* CuMg30VO32 (Pmmm): r2SCAN+U formation energy -2.95 eV per atom
* Ca<sub>3</sub>Al<sub>2</sub>Si<sub>3</sub>O<sub>12</sub> garnet: r2SCANh formation energy -3.34 eV per atom; vs experiment: formation enthalpy -6646 kJ/mol (grossularite, 298 K)
* Ac<sub>2</sub>H<sub>2</sub>ClFI<sub>2</sub> (R3m), 2/2 superlattice: PET-MAD-S 1.6+D3(BJ) (machine-learned potential) formation energy -2.12 eV per atom
* C6H14N4O4S2 (P-1): PBEsol+D3(BJ) (remark: doubtful: it includes the strain energy of another functional's geometry) formation energy -0.48 eV per atom
* Ta2Cu3 (P4/nmm): PET-OMat-S (machine-learned potential) formation energy 0.08 eV per atom
* K<sub>2</sub>ZnGeO<sub>4</sub> (I-4): BEEF-vdW formation energy -1.76 eV per atom
* SrNi<sub>3</sub>O<sub>4</sub> (Pm-3n): r2SCAN formation energy -1.48 eV per atom
* ordered Cs<sub>0.5</sub>Li<sub>2.5</sub>Bi (P3m1): PBEsol formation energy -0.49 eV per atom
* Sc<sub>3</sub>IrZn<sub>2</sub> (Cmmm): r2SCAN formation energy -0.67 eV per atom
* C<sub>11</sub>H<sub>23</sub>FeN<sub>2</sub>SSi<sub>2</sub> (P-1): r2SCAN+rVV10 formation energy -0.20 eV per atom
* RbAg(SeO4)2 (C2/m): r2SCAN formation energy -0.77 eV per atom
* CsSc4Zr2N7 (R-3m): r2SCAN formation energy -1.84 eV per atom
* Na<sub>3</sub>BrI<sub>2</sub> (Cc): PBEsol+D3(BJ) (remark: doubtful: it includes the strain energy of another functional's geometry) formation energy -1.62 eV per atom
* PrNd<sub>2</sub>Pm<sub>3</sub>N<sub>6</sub> (C2/m): r2SCAN formation energy -1.61 eV per atom
* In2GaP3 (Immm): PET-MAD-S 1.6 (machine-learned potential) formation energy -0.05 eV per atom
* KNpF<sub>6</sub> (R-3m): r2SCAN+U formation energy -3.45 eV per atom
* Y<sub>2</sub>RhGe<sub>2</sub> (C2/m): r2SCAN formation energy -1.03 eV per atom
* CaAuBi (P6<sub>3</sub>/mmc): rMS-RPBEl formation energy -0.68 eV per atom
* Heusler Pd<sub>2</sub>TiIn: HSE06+D3 formation energy -0.74 eV per atom
* Sr2SeTe (R3m): PBEsol formation energy -1.82 eV per atom
* CaPt<sub>3</sub>P (I4mm): BEEF-vdW formation energy -0.82 eV per atom
* α-BeBr<sub>2</sub>: r2SCAN+D3 formation energy -1.12 eV per atom; vs experiment: formation enthalpy -353.5 kJ/mol (298.15 K)
* CaYZn<sub>2</sub>Al<sub>2</sub> (P-3m1): r2SCAN formation energy -0.42 eV per atom
* SrNi<sub>2</sub>Sn (Pmma): r2SCAN formation energy -0.28 eV per atom